First-principles data

AgC2Sb (space group Immm)
functional: r²SCAN+rVV10
crystallographic density D_x: 6.29 g cm⁻³
E_compound − E_competing phases: 312 meV/atom
E_coh: 5.03 eV/atom
N(E_F): 0.22 per eV per atom

MnSn2O6 (space group Pbcn)
functional: r²SCAN
crystallographic density D_x: 6.58 g cm⁻³
E_compound − E_competing phases: 45 meV/atom
E_coh: 4.82 eV/atom

LuYRh8B8 (lutetium yttrium rhodium boride) (space group P-4m2)
functional: r²SCAN
crystallographic density D_x: 9.39 g cm⁻³
E_compound − E_competing phases: 24 meV/atom
E_coh: 6.27 eV/atom
N(E_F): 0.45 per eV per atom